With DFT (r2SCAN), we obtain for AgAu3 in P63/mmc an interband contribution to ε_2 at 0.5 eV of 70, an interband contribution to ε_2 at 0.75 eV of 22, an interband contribution to ε_2 at 1 eV of 9.2, an interband contribution to ε_2 at 1.25 eV of 4.8, an interband contribution to ε_2 at 1.5 eV of 3.5 and an interband contribution to ε_2 at 2 eV of 2.6. With DFT (r2SCAN), we obtain for orthorhombic Ta₃Mo in Immm an interband contribution to ε_2 at 0.5 eV of 53, an interband contribution to ε_2 at 0.75 eV of 51, an interband contribution to ε_2 at 1 eV of 32, an interband contribution to ε_2 at 1.25 eV of 31, an interband contribution to ε_2 at 1.5 eV of 22 and an interband contribution to ε_2 at 2 eV of 18.